Computed values

Ca3B2N3 (Cmmm) was studied in DFT (r2SCAN), where its volume of the unit cell (16 atoms) equals 217.4 Å³.
RbBaCl3 (R-3) was studied in DFT (r2SCAN), where its volume of the unit cell (hexagonal axes) equals 1189 Å³, its number of formula units Z equals 6 and its volume per atom equals 39.62 Å³.
SrBi2SnO6 (R3) was studied in DFT (r2SCAN), where its volume of the unit cell (hexagonal axes, 30 atoms) equals 468.9 Å³.
Within PET-OMAD-S (machine-learned potential), MgNaO4V (Cmcm) is found to have a volume of the unit cell of 333.0 Å³, a number of atoms in the cell of 28 and a volume per atom of 11.89 Å³.
Zr (Fm-3m) was studied in MEAM (force field), where its volume of the unit cell (4 atoms) equals 93.13 Å³.
Within DFT (r2SCAN), PtSi4Zr4 (C2/m) is found to have a volume of the unit cell of 310.7 Å³, a number of formula units Z of 2 and a volume per atom of 17.26 Å³.
Within DFT-PBE, O6Sr2Xe (P2_1/c) is found to have a volume of the unit cell of 292.7 Å³ and a number of atoms in the cell of 18.
In2Al3NP4 (R3m) was studied in DFT (r2SCAN), where its volume of the unit cell (hexagonal axes) equals 609.0 Å³ and its number of formula units Z equals 3.
Within r2SCAN+rVV10, Al4As4CaCd7S8 (R3m) is found to have a volume of the unit cell (hexagonal axes) of 1646 Å³ and a number of atoms in the cell of 72.
B8Hg6O15 (P2/c) was studied in r2SCAN+rVV10, where its volume of the unit cell equals 747.0 Å³, its number of formula units Z equals 2 and its volume per atom equals 12.88 Å³.
CoPt3Si8 (Cmmm) was studied in SOGGA, where its volume of the unit cell (Z = 2) equals 356.2 Å³.
Cs2Y2Cd2Te5Se (Amm2) was studied in DFT-PBE, where its volume of the unit cell (24 atoms) equals 906.0 Å³.